According to r2SCAN meta-GGA, Be substituting for Pd in PdSe2 (Pa-3) (1 in 8) has a substitution energy of 0.37 eV.

At the r2SCAN meta-GGA level, N<sub>C</sub> (site 4 of 6) in ordered SnSi<sub>2.5</sub>Ge<sub>0.5</sub>C<sub>3</sub> (R3m, #160) (1 in 18) shows a substitution energy of 0.45 eV.

According to r2SCAN meta-GGA, Cu<sub>Hg</sub> in CsLiHgSe<sub>2</sub> (Cmme, #67) (1 in 6) has a substitution energy of 1.10 eV.

At the r2SCAN meta-GGA level, Ni substituting for Pt (4-fold site) in Y2Pt3AuAl4 (P-4m2) (1 in 12) shows a substitution energy of 1.40 eV.